First-principles data

compound; symmetry; theory; result
LuAl3O6 (lutetium aluminum oxide); #146; r²SCAN; "unit-cell volume (hexagonal axes, Z = 3) 285.3 Å³; volume per atom 9.510 Å³"
C6LaSi; #10; r2SCAN+D4; volume of the unit cell (32 atoms) 389.8 Å³
KTaO3 (potassium tantalum oxide); #148; PBEsol; unit cell volume (hexagonal axes, Z = 6) 452.2 Å³
Pd2Si; I4/mmm; r²SCAN; "unit cell volume 91.86 Å³; number of atoms in the cell 6; volume per atom 15.31 Å³"
Ti-Mo compound TiMo6; #166; r²SCAN; "unit cell volume (hexagonal axes) 327.8 Å³; number of atoms in the cell 21"
CuHgInTe3 (copper mercury indium telluride); #1; r2SCAN+D4; "cell volume V 189.3 Å³; number of atoms in the cell 6; volume per atom 31.55 Å³"
MgPbSSe; #160; WC; unit cell volume (hexagonal axes, 12 atoms) 356.8 Å³
Mg2ScSbO6; R3; PBEsol; "unit cell volume (hexagonal axes) 330.2 Å³; number of formula units Z 3"
HgMgSe2Te2Zn2; #1; HSE06; "unit cell volume 227.0 Å³; number of formula units Z 1"
β-CuBr; P63mc; LDA; conventional cell volume (Z = 2) 85.22 Å³
In-Al compound In2Al; #140; HSE06; "unit-cell volume 285.0 Å³; number of atoms in the cell 12"
SrPbF6; Fm-3m; r²SCAN; unit cell volume (Z = 4) 716.7 Å³
Sr2Al2O5 (strontium aluminum oxide); #46; HSE06; "unit-cell volume (Z = 4) 446.0 Å³; volume per atom 12.39 Å³"
BaCaY4O8 (barium calcium yttrium oxide); #216; PBEsol; "cell volume 918.5 Å³; number of formula units Z 4"
La2Co2SnSi (lanthanum cobalt tin silicide); #99; r2SCAN+rVV10; unit cell volume (6 atoms) 132.5 Å³
CN2Sr; #12; r²SCAN; "unit-cell volume 138.0 Å³; number of formula units Z 2"
HgPtF6; R-3m; HSE06; volume of the unit cell (hexagonal axes, Z = 3) 410.4 Å³
Zr3TiO8 (zirconium titanium oxide); #215; r²SCAN; "conventional cell volume 130.9 Å³; number of formula units Z 1; volume per atom 10.91 Å³"
PbSeO3; P21/m; r2SCAN+rVV10; "unit-cell volume 155.4 Å³; number of atoms in the cell 10"
Cd2MgS2Se; #119; LDA; "unit cell volume (12 atoms) 291.0 Å³; volume per atom 24.25 Å³"
LaS2Te2Tl2Y; #10; PBEsol; unit cell volume (Z = 1) 250.3 Å³
TaTiWMo; Pmmn; MACE-MPA-0 (machine-learned potential); cell volume (Z = 2) 131.8 Å³
8H-CSi; #186; PET-MAD-S 1.6+D3(BJ) (machine-learned potential); unit cell volume (Z = 8) 163.8 Å³
Ti2HgI3Br; Cm; PBEsol; "volume of the conventional unit cell (Z = 2) 430.6 Å³; volume per atom 30.76 Å³"
Lu2O2S; #194; r²SCAN; "cell volume 154.0 Å³; number of atoms in the cell 10"
Sr-Au-Zn compound SrAu5Zn; #119; r²SCAN; "conventional cell volume 275.1 Å³; number of atoms in the cell 14"
orpiment (As2S3); P21/c; r2SCAN+D3(BJ); "unit cell volume (20 atoms) 470.2 Å³; volume per atom 23.51 Å³"
Pt3NiAl4; R3; PBEsol; "unit cell volume (hexagonal axes) 333.5 Å³; number of formula units Z 3"
Ni-Ga compound Ni2Ga; #194; PBEsol; "volume of the conventional unit cell 68.35 Å³; number of formula units Z 2"
Pd-Ni compound PdNi; #221; PBE; cell volume V (2 atoms) 26.59 Å³
CaCuP2O7; P-1; r2SCAN+U; "cell volume V 253.9 Å³; number of atoms in the cell 22"
wurtzite GaP; -; r²SCAN; "unit cell volume 81.02 Å³; number of formula units Z 2"